{"formula": "Cd3HgO4", "sg": "Pm-3m", "xc": "DFT-HSE06", "frequency of the lowest Γ-point optical mode (negative values denote imaginary frequencies) [cm^-1]": 80.38}
{"formula": "Ni7Ge", "sg": "Fm-3m", "xc": "MACE-MPA-0 (machine-learned potential)", "frequency of the lowest Γ-point optical mode (negative values denote imaginary frequencies) [cm^-1]": 104.7}
{"formula": "CoPdNi4", "sg": "F-43m", "xc": "MACE-MPA-0 (machine-learned potential)", "frequency of the lowest Γ-point optical mode (negative values denote imaginary frequencies) [cm^-1]": 27.78}
{"formula": "InAl2B2N5", "sg": "Imm2", "xc": "PET-OMat-S (machine-learned potential)", "frequency of the lowest Γ-point optical mode (negative values denote imaginary frequencies) [cm^-1]": 132.4}
{"formula": "PdPtCl6", "sg": "R-3", "xc": "DFT-r2SCAN", "frequency of the lowest Γ-point optical mode (negative values denote imaginary frequencies) [cm^-1]": 105.3}
{"formula": "Al5PAs4", "sg": "I-4m2", "xc": "PET-OMAD-S+D3(BJ) (machine-learned potential)", "frequency of the lowest Γ-point optical mode (negative values denote imaginary frequencies) [cm^-1]": 68.75}
{"formula": "AsCl2Br", "sg": "P1", "xc": "rVV10", "remark": "doubtful: it relaxed to a cell whose proportions differ from the given one's by over 8%", "frequency of the lowest Γ-point optical mode (negative values denote imaginary frequencies) [cm^-1]": 53.82}
{"formula": "ordered Cd0.25Hg0.5Zn0.25Te", "sg": "P-4m2", "case": "-1% equibiaxial strain in (110)", "xc": "DFT-PBEsol", "frequency of the lowest Γ-point optical mode (negative values denote imaginary frequencies) [cm^-1]": 23.49}
{"formula": "NbMoSeTe3", "sg": "P3m1", "case": "-1.5% biaxial strain in the (0001) plane", "xc": "r2SCAN+rVV10", "frequency of the lowest Γ-point optical mode (negative values denote imaginary frequencies) [cm^-1]": 22.36}
{"formula": "MoIr3", "sg": "P63/mmc", "case": "+1.5% biaxial strain in the (0001) plane, other dimensions held", "xc": "DFT-PBEsol", "frequency of the lowest Γ-point optical mode (negative values denote imaginary frequencies) [cm^-1]": 96.64}
{"formula": "YCuSn", "sg": "P63mc", "case": "on the lattice of YAuSn", "xc": "DFT-PBEsol", "frequency of the lowest Γ-point optical mode (negative values denote imaginary frequencies) [cm^-1]": 85.95}
{"formula": "Rb2SrMgBi2", "sg": "P-4m2", "case": "in the unit cell of Cs2SrMgBi2", "xc": "DFT-HSE06", "frequency of the lowest Γ-point optical mode (negative values denote imaginary frequencies) [cm^-1]": 41.15}
{"formula": "MgLiCuSnS4", "sg": "I-4", "case": "+2% biaxial strain in the (001) plane", "xc": "DFT-PBEsol", "frequency of the lowest Γ-point optical mode (negative values denote imaginary frequencies) [cm^-1]": 81.03}
{"formula": "Cd7Sn3", "sg": "C2/m", "xc": "DFT-r2SCAN", "frequency of the lowest Γ-point optical mode (negative values denote imaginary frequencies) [cm^-1]": 29.74}
{"formula": "orthorhombic Li2NiO2", "xc": "DFT-PBEsol", "frequency of the lowest Γ-point optical mode (negative values denote imaginary frequencies) [cm^-1]": 262.3, "isotropic average of the lattice thermal conductivity tensor at 300 K [W/(m·K)]": 26.73, "Tr(κ_L)/3 at 300 K with zero isotopic mass variance [W/(m·K)]": 27.71}
{"formula": "NaCdIrH6", "sg": "F-43m", "xc": "DFT-r2SCAN", "frequency of the lowest Γ-point optical mode (negative values denote imaginary frequencies) [cm^-1]": 68.81, "average high-frequency dielectric constant": 4.602, "n_∞ (orientational average)": 2.145, "n_e − n_o": 0.000}
{"formula": "Ga7PAs5Sb", "sg": "R3m", "xc": "DFT-r2SCAN", "frequency of the lowest Γ-point optical mode (negative values denote imaginary frequencies) [cm^-1]": 34.00, "isotropic average of the lattice thermal conductivity tensor at 300 K [W/(m·K)]": 24.55, "κ_L perpendicular to c at 300 K [W/(m·K)]": 28.02, "lattice thermal conductivity in the c direction at 300 K [W/(m·K)]": 17.59, "Tr(κ_L)/3 at 300 K with zero isotopic mass variance [W/(m·K)]": 25.05}
{"formula": "BaGa2Te4", "sg": "Cccm", "case": "on the lattice of SrGa2Te4", "xc": "DFT-PBEsol", "frequency of the lowest Γ-point optical mode (negative values denote imaginary frequencies) [cm^-1]": 21.54}
{"formula": "CaAuSb", "sg": "P63mc", "case": "-2.4% [1-100] uniaxial strain", "xc": "DFT-PBEsol", "frequency of the lowest Γ-point optical mode (negative values denote imaginary frequencies) [cm^-1]": 51.03}
{"formula": "TaNb2Mo5", "sg": "I4/mmm", "case": "-1.5% biaxial strain in the (001) plane", "xc": "PET-OMat-S (machine-learned potential)", "frequency of the lowest Γ-point optical mode (negative values denote imaginary frequencies) [cm^-1]": 127.1}
{"formula": "ordered In0.25Al0.75P0.5Sb0.25As0.25", "sg": "Amm2", "case": "P = 6 GPa", "xc": "DFT-PBEsol", "frequency of the lowest Γ-point optical mode (negative values denote imaginary frequencies) [cm^-1]": -33.66}
{"formula": "Heusler Co2MnGa", "sg": "Fm-3m", "xc": "MACE-MPA-0 (machine-learned potential)", "frequency of the lowest Γ-point optical mode (negative values denote imaginary frequencies) [cm^-1]": 206.8}
{"formula": "SnVAsO6", "sg": "P312", "xc": "DFT-PBEsol", "remark": "not the ground state", "frequency of the lowest Γ-point optical mode (negative values denote imaginary frequencies) [cm^-1]": 166.1}
{"formula": "Y2CuGa", "sg": "Fm-3m", "xc": "DFT-PBEsol", "frequency of the lowest Γ-point optical mode (negative values denote imaginary frequencies) [cm^-1]": 71.56, "300 K electron mean free path [nm]": 3.306}